Calculated properties

| Crystal | Space group | Functional | Remark | Result |
|---|---|---|---|---|
| Mn2Rb2O3 | I213, cubic | PBE+U | - | cell volume V (28 atoms) 672.3 Å³ |
| NpMn2Ba2N6 | R-3m, rhombohedral | r2SCAN meta-GGA | - | unit-cell volume (hexagonal axes) 520.1 Å³; number of atoms in the cell 33 |
| In2GaN3 | P-3m1 | DFT-LDA | - | unit cell volume (6 atoms) 67.03 Å³ |
| Cr6O11 | P-1, triclinic | r2SCAN+U+rVV10 | - | unit-cell volume (Z = 2) 325.0 Å³; volume per atom 9.560 Å³ |
| CuLi3 | Pm-3m, cubic | DFT (PBE) | - | unit cell volume (4 atoms) 60.54 Å³ |
| SrZrTi2O7 | C2 | rigid-ion Morse (force field) | - | volume of the conventional unit cell (Z = 2) 327.9 Å³ |
| AlMg2AgTe4 | I-42m, tetragonal | r2SCANh | - | volume of the conventional unit cell 514.4 Å³; number of formula units Z 2; volume per atom 32.15 Å³ |
| CoPt2Ni4 | P-1 | MACE-MPA-0 (machine-learned potential) | - | unit cell volume 87.63 Å³; number of formula units Z 1 |
| Ti2Fe2O7 | Cm, monoclinic | r2SCAN+U | - | cell volume V 503.4 Å³; number of formula units Z 4; volume per atom 11.44 Å³ |
| Pb2Zr3C2 | R-3m, rhombohedral | DFT (PBEsol) | - | unit-cell volume (hexagonal axes) 379.1 Å³; number of atoms in the cell 21 |
| Pd3LaGe | Imma, orthorhombic | r2SCAN meta-GGA | - | cell volume 401.4 Å³; number of atoms in the cell 20; volume per atom 20.07 Å³ |
| rock-salt lithium bromide | Fm-3m, cubic | r2SCAN meta-GGA | - | unit-cell volume (8 atoms) 162.5 Å³ |
| BiLu15O24 | R-3, rhombohedral | r2SCAN meta-GGA | - | cell volume (hexagonal axes, 120 atoms) 1705 Å³ |
| Ag3Ca3PSb2 | P-6, hexagonal | PET-OMat-S (machine-learned potential) | - | conventional cell volume 211.9 Å³; number of atoms in the cell 9 |
| Cd2GeSiP4 | I-4, tetragonal | DFT (PBEsol) | - | unit cell volume 344.1 Å³; number of formula units Z 2 |
| chalcopyrite magnesium silicon diphosphide | I-42d, tetragonal | DFT (PBEsol) | - | unit cell volume (16 atoms) 331.4 Å³ |
| ZrGe2O6 | P42/mnm | r2SCAN meta-GGA | - | conventional cell volume (Z = 2) 188.8 Å³; volume per atom 10.49 Å³ |
| Ta2CN | R3m, rhombohedral | r2SCAN meta-GGA | - | unit cell volume (hexagonal axes, 12 atoms) 132.0 Å³; volume per atom 11.00 Å³ |
| Rb2TlAlAs2 | Ibam | r2SCAN+rVV10 | - | unit cell volume (24 atoms) 743.5 Å³ |
| ZrSn2O4 | P42/mbc, tetragonal | B3LYP | - | unit cell volume (28 atoms) 511.2 Å³ |
| Fe5NbTa6 | Immm, orthorhombic | r2SCAN meta-GGA | - | unit-cell volume (24 atoms) 358.6 Å³ |
| ordered NaTa0.25Nb0.75O3 | Im-3m, cubic | SevenNet-0 (machine-learned potential) | - | volume of the conventional unit cell 512.8 Å³; number of atoms in the cell 40; volume per atom 12.82 Å³ |
| anhydrous calcium sulfate (CaSO4) | P21/c, monoclinic | r2SCAN+rVV10 | - | cell volume V (Z = 8) 633.1 Å³ |
| In2CaP2 | R-3m, rhombohedral | r2SCAN meta-GGA | - | unit cell volume (hexagonal axes) 372.4 Å³; number of atoms in the cell 15 |
| C6H4FeN3O4S | P-1, triclinic | r2SCAN+rVV10 | - | unit cell volume 446.1 Å³; number of atoms in the cell 38 |
| ditantalum carbide (Ta2C) | R-3m, rhombohedral | r2SCAN meta-GGA | - | volume of the conventional unit cell (hexagonal axes) 125.2 Å³; number of formula units Z 3; volume per atom 13.91 Å³ |
| AgZr2As4 | P-4m2, tetragonal | HSE06 hybrid DFT | - | unit cell volume (Z = 1) 138.3 Å³ |
| Au2CuLi | P4/mmm, tetragonal | r2SCAN meta-GGA | - | volume of the unit cell (4 atoms) 58.04 Å³; volume per atom 14.51 Å³ |
| BiScO3 | R3c, rhombohedral | PW91 | - | unit cell volume (hexagonal axes) 421.8 Å³; number of formula units Z 6; volume per atom 14.06 Å³ |
| ZnCd2BeTe4 | R3m, rhombohedral | r2SCAN meta-GGA | - | cell volume (hexagonal axes, Z = 3) 727.5 Å³ |
| Cd6SSe2Te3 | P3m1, trigonal | r2SCAN meta-GGA | doubtful | cell volume 376.3 Å³; number of atoms in the cell 12 |
| Ca4AsPO | I4mm | r2SCAN meta-GGA | - | unit cell volume 309.9 Å³; number of atoms in the cell 14 |